DFT results

* Ni5 Ta1 (No. 189): SevenNet-l3i5 (machine-learned potential) incompressibility 198 GPa
* Ga4 Mg1 Mn1 Se8 (No. 5): r2SCAN+rVV10 incompressibility 41 GPa
* Co1 Mg1 Ni4 O8 (No. 2): r2SCAN+U incompressibility 156 GPa
* O10 Sb1 V3 (No. 1): r2SCAN+rVV10 incompressibility 132 GPa
* Ge1 N4 Sr4 (No. 14): r²SCAN incompressibility 71 GPa
* Au1 Mn1 Pd1 (No. 8): r²SCAN incompressibility 142 GPa
* Ca3 Cr2 O7 (No. 139): r2SCAN+U incompressibility 167 GPa
* LaNi2Zn3 (P6/mmm): r²SCAN incompressibility 106 GPa
* ScZrP2 (P4/mmm): r²SCAN incompressibility 123 GPa
* CdBr2 (Pa-3): r2SCAN+rVV10 incompressibility 50 GPa
* Cl6 Na1 Sb1 Sr1 (No. 149), at the lattice parameters of NaCaSbCl6: MACE-MPA-0+D3(BJ) (machine-learned potential) incompressibility 27 GPa
* Al3 Co1 Mg3 Si2 (No. 189): r²SCAN incompressibility 84 GPa
* Mn3 O10 Sr4 (No. 64): r2SCAN+U incompressibility 116 GPa
* Ge1 Ni4 Zn3 (No. 12): r²SCAN incompressibility 170 GPa
* Ba1 Rb2 S4 Th1 (No. 10): PET-OMat-S+D3(BJ) (machine-learned potential) incompressibility 35 GPa
* cubic SrVO3: r2SCAN+U incompressibility 193 GPa
* La2 S5 Sb1 (No. 55): r²SCAN incompressibility 77 GPa
* LaCu3Si2 (C2/m): r²SCAN incompressibility 113 GPa
* Fe6 Ge6 Nb1 (No. 191): r²SCAN incompressibility 148 GPa
* V1 W1 (No. 221): r²SCAN incompressibility 259 GPa
* C20H17ClN2O4 (No. 1): r2SCAN+rVV10 incompressibility 15 GPa
* Cu4 Pt1 Sr1 (No. 187): SevenNet-l3i5 (machine-learned potential) incompressibility 90 GPa
* O1 Zn3 Zr3 (No. 227): r²SCAN incompressibility 134 GPa
* In1 Pd1 Tb1 (No. 189): r²SCAN incompressibility 96 GPa
* Co1 Ir1 Pt1 Rh1 (No. 99): r²SCAN incompressibility 270 GPa
* ordered CuGaSi0.5Ge0.5Se4 (No. 5): SevenNet-0+D3(BJ) (machine-learned potential) incompressibility 41 GPa
* Cr3 Ga2 O12 (No. 148): r²SCAN incompressibility 33 GPa
* Hf2ReRh (P4/mmm), on the lattice of Hf2MnRh: PET-OMat-S (machine-learned potential) incompressibility 245 GPa
* B6 Cr1 Li2 Mg1 P12 Re2 (No. 8): r²SCAN incompressibility 124 GPa
* Hf4 In3 Ta1 (No. 139): r²SCAN incompressibility 115 GPa
* Be1 Li1 Sb1 (No. 216): r²SCAN incompressibility 53 GPa
* yttrium tungstate (Y2W3O12) (No. 2): r²SCAN incompressibility 69 GPa